We ran r2SCAN+rVV10 on amorphous indium tin tungsten silicon oxide (Sn/(In+Sn+W+Si) = 0.19, W/(In+Sn+W+Si) = 0.14, Si/(In+Sn+W+Si) = 0.09) (remark: a learned potential made the glass) and found that its density is 6.449 g/cm³, its Young's modulus is 92.546 GPa, its mean coordination of the cations is 5.517, its mean bond length is 2.065 Å and its formation energy is -1.975 eV/atom.

We ran r2SCAN+rVV10 on amorphous Al-La-O (cation ratio Al:La = 80:20) (remark: a learned potential made the glass) and found that its density is 3.95 g/cm³.

We ran DFT (r2SCAN) on TaIrSi (space group #62) and found that its density is 15.15 g/cm³, its energy above competing phases is -172 meV/atom, its cohesive energy is 7.43 eV/atom and its states at Fermi level is 0.17 per eV per atom.

When Mn2IrAl (space group #59) is calculated with DFT (r2SCAN), the density is 9.79 g/cm³, the energy above competing phases is 9 meV/atom, the cohesive energy is 4.84 eV/atom and the states at Fermi level is 0.49 per eV per atom.

We ran hybrid DFT (HSE06) on Cs2CrF5 (space group P4/mmm) and found that its density is 3.871 g/cm³, its mean distance to the nearest neighbour is 2.212 Å, its lattice constant a is 6.695 Å, its lattice constant c is 3.950 Å and its mean distance from the Cr site to its 4 nearest neighbours is 1.897 Å.

When Bi2SnTe4 (space group #166) is calculated with r2SCAN+rVV10, the density is 7.29 g/cm³, the energy above competing phases is 0 meV/atom and the cohesive energy is 2.93 eV/atom. When it is measured, the density is 7.49 g/cm³ (trigonal, calculated from lattice parameters).

When Zr2Zn2GaSn (space group P-6m2) is calculated with DFT (r2SCAN), the density is 7.559 g/cm³, the mean distance to the nearest neighbour is 2.682 Å, the lattice constant a is 4.374 Å, the lattice constant c is 6.651 Å and the mean distance from the Sn site to its 3 nearest neighbours is 2.525 Å.

We ran r2SCAN+rVV10 on amorphous Ge–Te–S (34 at.% Ge, 45 at.% Te and 21 at.% S) (remark: a learned potential made the glass) and found that its density is 4.732 g/cm³, its Young's modulus is 21.253 GPa, its mean coordination is 2.717, its mean bond length is 2.534 Å and its formation energy is -0.036 eV/atom.

When ScSbS3 (space group R3m) is calculated with vdW-DF-cx, the density is 3.93 g/cm³ and the energy above competing phases is 63 meV/atom.

We ran r2SCAN+rVV10 on GdMnSc22Te12Se24 (space group #25) and found that its density is 4.81 g/cm³, its energy above competing phases is 55 meV/atom and its cohesive energy is 4.97 eV/atom.

We ran DFT (r2SCAN) on Y2RuGa4Si2 (space group #139) and found that its density is 5.99 g/cm³, its energy above competing phases is 143 meV/atom, its cohesive energy is 4.48 eV/atom and its states at Fermi level is 0.40 per eV per atom.

We ran DFT (r2SCAN) on KIn(CN)4 (space group I41/a) and found that its density is 2.14 g/cm³, its energy above competing phases is 366 meV/atom and its cohesive energy is 5.13 eV/atom.

We ran DFT (r2SCAN) on CaMnZnP2 (space group P2/m) and found that its density is 3.85 g/cm³, its energy above competing phases is -5 meV/atom and its cohesive energy is 3.63 eV/atom.

When AlVNb2O8 (space group #8) (magnetic moments reversed on every other (110) plane) is calculated with DFT (r2SCAN), the density is 4.425 g/cm³ and the mean distance to the nearest neighbour is 1.878 Å.

We ran DFT (r2SCAN) on PdAg3 (space group #139) and found that its density is 10.74 g/cm³, its energy above competing phases is -1 meV/atom, its cohesive energy is 3.24 eV/atom and its states at Fermi level is 0.27 per eV per atom.

We ran DFT (r2SCAN) on V3Te2 (space group #139) and found that its density is 6.46 g/cm³, its energy above competing phases is 248 meV/atom, its cohesive energy is 3.97 eV/atom and its states at Fermi level is 0.52 per eV per atom.

We ran r2SCAN+U on GaCrTeO6 (space group #102) and found that its density is 6.12 g/cm³ and its energy above competing phases is 0 meV/atom.

We ran DFT (r2SCAN) on Nb4Co (space group I4/m) and found that its density is 8.672 g/cm³, its mean distance to the nearest neighbour is 2.745 Å, its lattice constant a is 7.089 Å, its lattice constant c is 3.281 Å and its mean distance from the Co site to its 8 nearest neighbours is 2.745 Å.

When Mg4Co4Ge4H (space group P-42m) is calculated with DFT (r2SCAN), the density is 5.61 g/cm³, the cohesive energy is 3.49 eV/atom and the states at Fermi level is 0.293 per eV per atom.

We ran r2SCAN+rVV10 on CeRu2Ge2 (space group #139) and found that its density is 8.98 g/cm³, its energy above competing phases is -51 meV/atom, its cohesive energy is 5.88 eV/atom and its states at Fermi level is 0.59 per eV per atom.

When Mn2FeMoO6 (space group #1) is calculated with r2SCAN+U, the density is 5.38 g/cm³ and the energy above competing phases is 68 meV/atom.

We ran r2SCAN+rVV10 on Pb4MgSe5 (space group #87) and found that its density is 7.56 g/cm³, its energy above competing phases is 33 meV/atom and its cohesive energy is 3.57 eV/atom.

When Sc3VFe4 (space group #166) is calculated with DFT (r2SCAN) (remark: doubtful), the density is 5.382 g/cm³, the mean distance to the nearest neighbour is 2.579 Å, the lattice constant a is 4.516 Å, the lattice constant c is 21.44 Å and the mean distance from the Fe site to its 14 nearest neighbours is 2.926 Å.

We ran DFT (r2SCAN) on Ir3O7 (space group #14) and found that its density is 10.42 g/cm³, its energy above competing phases is 50 meV/atom, its cohesive energy is 4.93 eV/atom and its states at Fermi level is 0.50 per eV per atom.